* CdI2-type MgI2 in P-3m1: CHGNet 0.3.0+D3(BJ) (machine-learned potential) unit cell volume (3 atoms) 99.48 Å³
* Cr2Tl3LiCl9 in P-3m1: r2SCAN+U volume of the conventional unit cell 359.1 Å³, number of atoms in the cell 15, volume per atom 23.94 Å³
* AgSrCl6 in R-3m: LDA (remark: doubtful: it relaxed to a cell whose proportions differ from the given one's by over 8%) conventional cell volume (hexagonal axes, 24 atoms) 561.0 Å³
* KBiTi2O6 in Pmc21: PBEsol unit cell volume (20 atoms) 243.2 Å³